Computed values

sigma-phase Nb2Al
functional: r²SCAN
Cv (T = 50 K): 12.9 J/(mol K)
Cv (T = 100 K): 38.7 J/(mol K)
Cv (T = 200 K): 61.2 J/(mol K)
Cv (T = 298 K): 68.1 J/(mol K)
Cv (T = 600 K): 72.9 J/(mol K)
Cv (T = 1000 K): 74.1 J/(mol K)

CsCoCl3·2H2O (Pcca)
functional: r²SCAN+U
Cv (T = 50 K): 62 J/(mol K)
Cv (T = 100 K): 117 J/(mol K)
Cv (T = 200 K): 165 J/(mol K)
Cv (T = 298 K): 188 J/(mol K)
Cv (T = 600 K): 219 J/(mol K)
Cv (T = 1000 K): 236 J/(mol K)

Mg3Nb2O8 (Cmce)
functional: r²SCAN
Cv (T = 50 K): 23 J/(mol K)
Cv (T = 100 K): 86 J/(mol K)
Cv (T = 200 K): 186 J/(mol K)
Cv (T = 298 K): 239 J/(mol K)
Cv (T = 600 K): 296 J/(mol K)
Cv (T = 1000 K): 313 J/(mol K)

red ZnP2
functional: r²SCAN
Cv (T = 50 K): 12.6 J/(mol K)
Cv (T = 100 K): 31.5 J/(mol K)
Cv (T = 200 K): 54.6 J/(mol K)
Cv (T = 298 K): 63.9 J/(mol K)
Cv (T = 600 K): 71.7 J/(mol K)
Cv (T = 1000 K): 73.8 J/(mol K)
lab value: ZnP2 (phase not stated): heat capacity 73.2 J/(mol K) (298 K)